Simulation summary

La2S3 (space group Pnma), Zr on La's site, site 4c at 0.26 0.25 0.96 by HSE06 hybrid DFT → transition level above valence band (+1/0) 1.71 eV, transition level below conduction band (+1/0) 0.02 eV
amorphous In58Si25Mg17 oxide by r2SCAN with HSE06's shift (remark: a learned potential made the glass) → refractive index at 633 nm 1.884
cubic MgPtZn (space group F-43m, no. 216) by MS-PBEl (remark: doubtful) → density of states within about 0.4 eV of the Fermi level 0.336 states/eV per atom
orthorhombic TlFe2S2 (space group Cmcm, no. 63) by r2SCAN meta-GGA → field gradient Vzz (Tl) -0.77 ×10²¹ V/m², field gradient's asymmetry (Tl) 0.93, field gradient Vzz (Fe) -2.67 ×10²¹ V/m², field gradient's asymmetry (Fe) 0.14
amorphous Al45La32Hf23 oxide by r2SCAN+rVV10 (remark: a learned potential made the glass) → density 5.765 g/cm³, Young's modulus 109.720 GPa, mean coordination of the cations 5.641, mean bond length 2.162 Å, formation energy -3.534 eV/atom
CaTiRhAgBi3 (space group Pmm2) by r2SCAN meta-GGA → density 9.03 g/cm³, energy above competing phases 61 meV/atom, cohesive energy 3.61 eV/atom, states at Fermi level 0.23 per eV per atom
La3AgGa2 (space group P4/mmm) by r2SCAN meta-GGA → interband ε2 (0.5 eV) 27, interband ε2 (0.75 eV) 33, interband ε2 (1 eV) 41, interband ε2 (1.25 eV) 43, interband ε2 (1.5 eV) 39, interband ε2 (2 eV) 21
triclinic MnPF (space group P-1, no. 2) by r2SCAN meta-GGA → bulk over shear modulus 2.60, longitudinal sound speed 4.96 km/s, transverse sound speed 2.50 km/s, mean sound speed 2.81 km/s, Debye temperature 332 K, minimum lattice thermal conductivity 0.88 W/(m K)
CsCl-type CsI (space group Pm-3m), at 0.5 GPa by r2SCAN meta-GGA → bulk modulus 15 GPa; vs measured: CsI (CsCl structure, Pm-3m) at ambient pressure: bulk modulus 11.89 GPa (ultrasonic)
monoclinic K2V2O5 (space group C2/m, no. 12) by r2SCAN+U → nearest neighbours (V–O) 1.66 Å, nearest neighbours (K–O) 2.72 Å
Ba2NdSbO6 (space group R-3), W on Sb's site by HSE06 hybrid DFT (remark: 4f levels left out) → transition level above valence band (+1/0) 3.89 eV, transition level below conduction band (+1/0) 1.83 eV, transition level above valence band (0/-1) 4.40 eV, transition level below conduction band (0/-1) 1.32 eV
monoclinic TaHfSe4 (space group P2/m, no. 10) by rVV10 → density of states within about 0.4 eV of the Fermi level 0.409 states/eV per atom, highest zone-centre vibration of the computed cell 229.8 cm⁻¹